Within DFT (r2SCAN), TiCo2Zn [No. 225] is found to have an average Bader volume of Ti of 9.3 Å^3, an average Bader volume of Co of 13.7 Å^3 and an average Bader volume of Zn of 12.1 Å^3.

Within DFT (r2SCAN), Sc3AgGa2 [P-3m1] is found to have an average Bader volume of Sc of 12.2 Å^3, an average Bader volume of Ag of 25.8 Å^3 and an average Bader volume of Ga of 26.4 Å^3.

Within DFT (r2SCAN), GdY2Pd3In3 [Amm2] is found to have an average Bader volume of Gd of 18.2 Å^3, an average Bader volume of Y of 16.1 Å^3, an average Bader volume of Pd of 25.1 Å^3 and an average Bader volume of In of 23.8 Å^3.

KNa4CuO2Se [No. 123] was studied in DFT (r2SCAN), where its average Bader volume of K equals 18.3 Å^3, its average Bader volume of Na equals 10.6 Å^3, its average Bader volume of Cu equals 33.3 Å^3, its average Bader volume of O equals 19.8 Å^3 and its average Bader volume of Se equals 48.2 Å^3.

Within DFT (r2SCAN), LiCu5F12 [No. 65] is found to have an average Bader volume of Li of 3.0 Å^3, an average Bader volume of Cu of 8.3 Å^3 and an average Bader volume of F of 13.0 Å^3.

Within DFT (r2SCAN), MgNiPdZn [No. 119] is found to have an average Bader volume of Mg of 5.1 Å^3, an average Bader volume of Ni of 15.6 Å^3, an average Bader volume of Pd of 20.5 Å^3 and an average Bader volume of Zn of 13.2 Å^3.

InSb3Se6 [No. 11] was studied in r2SCAN+rVV10, where its average Bader volume of In equals 16.6 Å^3, its average Bader volume of Sb equals 24.8 Å^3 and its average Bader volume of Se equals 30.7 Å^3.

Sr2LaPt9 [No. 166] was studied in DFT (r2SCAN), where its average Bader volume of Sr equals 16.4 Å^3, its average Bader volume of La equals 20.3 Å^3 and its average Bader volume of Pt equals 19.8 Å^3.

Within DFT (r2SCAN), BaNi4As3 [No. 123] is found to have an average Bader volume of Ba of 25.8 Å^3, an average Bader volume of Ni of 12.7 Å^3 and an average Bader volume of As of 21.0 Å^3.

Within DFT (r2SCAN), Li3Ge3P7 [No. 11] is found to have an average Bader volume of Li of 4.0 Å^3, an average Bader volume of Ge of 16.1 Å^3 and an average Bader volume of P of 27.9 Å^3.

Within DFT (r2SCAN), CsNa2BO3 [No. 59] is found to have an average Bader volume of Cs of 30.9 Å^3, an average Bader volume of Na of 8.2 Å^3, an average Bader volume of B of 1.6 Å^3 and an average Bader volume of O of 17.2 Å^3.

Ba2Sr2Sn15 [R-3m] was studied in DFT (r2SCAN), where its average Bader volume of Ba equals 30.5 Å^3, its average Bader volume of Sr equals 20.0 Å^3 and its average Bader volume of Sn equals 32.7 Å^3.

Within DFT (r2SCAN), Sr6Ga3O [Cmc21] is found to have an average Bader volume of Sr of 26.0 Å^3, an average Bader volume of Ga of 57.4 Å^3 and an average Bader volume of O of 21.1 Å^3.

Co3RhGa4 [No. 47] was studied in DFT (r2SCAN), where its average Bader volume of Co equals 12.1 Å^3, its average Bader volume of Rh equals 16.0 Å^3 and its average Bader volume of Ga equals 11.3 Å^3.

Within DFT (r2SCAN), PdAgAuSn2 [No. 129] is found to have an average Bader volume of Pd of 20.7 Å^3, an average Bader volume of Ag of 17.6 Å^3, an average Bader volume of Au of 22.1 Å^3 and an average Bader volume of Sn of 20.2 Å^3.

CoCu14In [No. 38] was studied in DFT (r2SCAN), where its average Bader volume of Co equals 12.0 Å^3, its average Bader volume of Cu equals 11.8 Å^3 and its average Bader volume of In equals 14.7 Å^3.